Computed values

Calculations on B2 CaCd with DFT (r2SCAN) yield a λ_e-ph of 0.353 and an average distance an electron travels between collisions at 300 K of 10.04 nm.